Simulation summary

Crystal	Symmetry	Method	Result
Mg2Cd3Te5	R3m	PET-OMat-S+D3(BJ) (machine-learned potential)	cell volume V (hexagonal axes) 1020 Å³; number of formula units Z 3
BeZn3Se2Te2	Pmm2	PBEsol	cell volume V 188.6 Å³; number of formula units Z 1; volume per atom 23.57 Å³
Au4Mg3	Immm, orthorhombic	HSE06	cell volume V 247.4 Å³; number of atoms in the cell 14
GeSiO4	I-4, tetragonal	PBEsol	cell volume V (12 atoms) 185.6 Å³
Ba3Ga2O6	I4/mmm	r²SCAN	cell volume V (22 atoms) 339.8 Å³
C6H2Ag2N2O4	P43	r2SCAN+rVV10	cell volume V (Z = 4) 667.5 Å³
ZrCr2Al4	I4/mmm, tetragonal	SevenNet-l3i5 (machine-learned potential)	cell volume V 210.8 Å³; number of formula units Z 2
Ga2Al3Sb3Te3	P1, triclinic	r2SCAN+rVV10	cell volume V 329.7 Å³; number of formula units Z 1; volume per atom 29.97 Å³
PbSi4C2Ge3	Imm2, orthorhombic	PBEsol	cell volume V 357.4 Å³; number of formula units Z 2; volume per atom 17.87 Å³
Nb3Co2Au3	P2/m, monoclinic	r²SCAN	cell volume V (16 atoms) 257.0 Å³
KLiUF8	I-4, tetragonal	r2SCAN+U	cell volume V 332.9 Å³; number of formula units Z 2
RbKAg2Te2	P-3m1, trigonal	HSE06	cell volume V 203.1 Å³; number of atoms in the cell 6
LiNpCl6	C2/m, monoclinic	r2SCAN+rVV10	cell volume V 412.3 Å³; number of formula units Z 2
gallium(III) nitride	-	r²SCAN	cell volume V (4 atoms) 45.52 Å³
K2BiSbTe4	C2/m, monoclinic	PBEsol	cell volume V (16 atoms) 565.3 Å³
InSn	Pm-3m, cubic	PBEsol	cell volume V (2 atoms) 51.74 Å³